Simulation summary

kyanite-type Al2GeO5 was studied in r2SCAN shifted to the HSE06 gap, where its refractive index at 589 nm (nearly perpendicular to the ac plane) equals 1.74, its refractive index at 589 nm (at 5° from a) equals 1.75 and its refractive index at 589 nm (at 6° from c) equals 1.76.
Within r²SCAN, CoNiPd [I4mm, tetragonal] is found to have a magnetisation of 0.96 T and a spin polarisation at Fermi level of -58 %.
Electrons in RbCaAs [P4/nmm] was studied in HSE06 + spin-orbit coupling, where its Seebeck coefficient at 600 K (doping 1e+18 per cm³) equals -401 μV/K, its Seebeck coefficient at 600 K (doping 1e+19 per cm³) equals -211 μV/K and its Seebeck coefficient at 600 K (doping 1e+20 per cm³) equals -70 μV/K.
HfNa2S2Se [C2/m, monoclinic] was studied in r²SCAN, where its energy above hull equals 5 meV/atom, its cohesive energy equals 4.48 eV/atom, its density equals 4.65 g/cm³ and its formation energy with spin-orbit coupling equals -1.652 eV/atom.
Within HSE06, the (100) surface plane of Mo4Sc3 [I4/mmm, tetragonal] (4.8 Å film) is found to have a density of states within about 0.2 eV of the Fermi level of 1.038 states/eV per atom.
Within r²SCAN, Al4HfPd5 [P4/mmm, tetragonal] is found to have a mean Bader basin volume (Hf) of 14.7 Å³, a mean Bader basin volume (Pd) of 21.6 Å³ and a mean Bader basin volume (Al) of 6.6 Å³.
Within r²SCAN, Ag(110)/GaAs(110) interface with C on the As site (2.2×10¹⁴ per cm²) (remark: a lone dopant may differ; an idealized interface; this method failed its lab check on Si and Ge) is found to have a shift of the electron barrier (doped less clean) of 0.19 eV.
InNp2Pt2 [P4/mbm, tetragonal] was studied in r²SCAN, where its states at Fermi level with spin-orbit coupling equals 0.78 per eV per atom.
Au2CaSb [Pmmm, orthorhombic] was studied in r²SCAN, where its quadrupole coupling size (Sb) equals 223 MHz and its highest NQR line (Sb) equals 62.8 MHz.
Within SevenNet-0 (machine-learned potential), Ge3Pb4Si [P3m1, trigonal] (-2.25% biaxial strain in the (10-10) plane) (remark: without LO-TO splitting) is found to have a top optical phonon of 290 cm⁻¹.
Within r2SCAN+rVV10, zirconium nitride bromide [R-3m, rhombohedral] (at 600 K) is found to have a frequency below which heat is carried (50%) of 75 cm-1 and a frequency below which heat is carried (90%) of 182 cm-1.
C2CoIrNi4Zn2 [I4/mmm, tetragonal] was studied in HSE06, where its bulk modulus equals 229 GPa.
Within CHGNet 0.3.0 (machine-learned potential), Ba2HfSSeTe2 [Immm, orthorhombic] (+1.6% biaxial strain in the (010) plane) is found to have a volume of 34.0 Å³ per atom.
AlMg2Zn3 [R-3m, rhombohedral] was studied in r²SCAN, where its width of hyperbolic range equals 0.00 eV and its mean interband ε2 from 800 to 2500 nm equals 80.
H2SeO4 [P212121] was studied in r2SCAN+rVV10, where its mean on site force constant (H) equals 200 N/m, its mean on site force constant (Se) equals 955 N/m and its mean on site force constant (O) equals 345 N/m.
Cu2Zn [Cmcm] was studied in r²SCAN, where its reflectance (450 nm) equals 59 %, its reflectance (550 nm) equals 84 %, its reflectance (633 nm) equals 90 % and its reflectance (650 nm) equals 91 %.